Simulation summary

DFT (r2SCAN) predicts that ordered Cs2Ga2.5Al0.5 [C2] has a mean atomic volume of 48.2 A^3/atom.
r2SCAN-L predicts that ZrV3C4 [Pm-3m] has a mean atomic volume of 10.1 A^3/atom.
DFT (r2SCAN) predicts that BaMg3Ga2 [C2/m] has a mean atomic volume of 25.6 A^3/atom.
OFR2 gives RuAgCu2 [P2/m] a mean atomic volume of 13.4 A^3/atom.